Simulation summary

Within r²SCAN, SrTiSi$_{2}$O$_{7}$ (Cmcm) is found to have a rms displacement along one axis at 298 K (Sr) of 0.090 Å, a rms displacement along one axis at 298 K (Ti) of 0.070 Å, a rms displacement along one axis at 298 K (Si) of 0.068 Å and a rms displacement along one axis at 298 K (O) of 0.097 Å. defect chalcopyrite HgAl2Se4 (I-4) was studied in r²SCAN, where its rms displacement along one axis at 298 K (Hg) equals 0.143 Å, its rms displacement along one axis at 298 K (Al) equals 0.105 Å and its rms displacement along one axis at 298 K (Se) equals 0.108 Å. Cu$_{2}$CdSiSe$_{4}$ (I$\bar{4}$2m) was studied in r²SCAN, where its rms displacement along one axis at 298 K (Cu) equals 0.137 Å, its rms displacement along one axis at 298 K (Cd) equals 0.130 Å, its rms displacement along one axis at 298 K (Si) equals 0.092 Å and its rms displacement along one axis at 298 K (Se) equals 0.102 Å. Within r²SCAN, CaScO(BO$_{3}$) (Pnma) is found to have a rms displacement along one axis at 298 K (Ca) of 0.078 Å, a rms displacement along one axis at 298 K (Sc) of 0.077 Å, a rms displacement along one axis at 298 K (B) of 0.076 Å and a rms displacement along one axis at 298 K (O) of 0.091 Å. AgCrHfS$_{4}$ (Imma) was studied in r²SCAN, where its rms displacement along one axis at 298 K (Ag) equals 0.120 Å, its rms displacement along one axis at 298 K (Cr) equals 0.085 Å, its rms displacement along one axis at 298 K (Hf) equals 0.105 Å and its rms displacement along one axis at 298 K (S) equals 0.093 Å. Within r2SCAN+U, AlVMoO$_{6}$ (P4$_{2}$nm) is found to have a rms displacement along one axis at 298 K (Al) of 0.061 Å, a rms displacement along one axis at 298 K (V) of 0.069 Å, a rms displacement along one axis at 298 K (Mo) of 0.062 Å and a rms displacement along one axis at 298 K (O) of 0.067 Å. Within r²SCAN, Ca$_{2}$PtScO$_{6}$ (P2$_{1}$/c) is found to have a rms displacement along one axis at 298 K (Ca) of 0.084 Å, a rms displacement along one axis at 298 K (Pt) of 0.050 Å, a rms displacement along one axis at 298 K (Sc) of 0.064 Å and a rms displacement along one axis at 298 K (O) of 0.082 Å. strontium hexahydroxozincate (P2$_{1}$/c) was studied in r²SCAN, where its rms displacement along one axis at 298 K (Sr) equals 0.097 Å, its rms displacement along one axis at 298 K (Zn) equals 0.124 Å, its rms displacement along one axis at 298 K (O) equals 0.113 Å and its rms displacement along one axis at 298 K (H) equals 0.161 Å. Within r2SCAN+U, Ba$_{3}$CaFe$_{2}$O$_{9}$ (P6$_{3}$/mmc) is found to have a rms displacement along one axis at 298 K (Ba) of 0.088 Å, a rms displacement along one axis at 298 K (Ca) of 0.068 Å, a rms displacement along one axis at 298 K (Fe) of 0.061 Å and a rms displacement along one axis at 298 K (O) of 0.092 Å. antifluorite potassium sulphide was studied in r2SCAN+rVV10, where its rms displacement along one axis at 298 K (K) equals 0.151 Å and its rms displacement along one axis at 298 K (S) equals 0.136 Å. Ba$_{3}$LaIrO$_{6}$ (R$\bar{3}$c) was studied in r²SCAN, where its rms displacement along one axis at 298 K (Ba) equals 0.082 Å, its rms displacement along one axis at 298 K (La) equals 0.072 Å, its rms displacement along one axis at 298 K (Ir) equals 0.062 Å and its rms displacement along one axis at 298 K (O) equals 0.090 Å. Cs$_{6}$PbS$_{4}$ (P6$_{3}$mc) was studied in r2SCAN+rVV10, where its rms displacement along one axis at 298 K (Cs) equals 0.188 Å, its rms displacement along one axis at 298 K (Pb) equals 0.147 Å and its rms displacement along one axis at 298 K (S) equals 0.183 Å.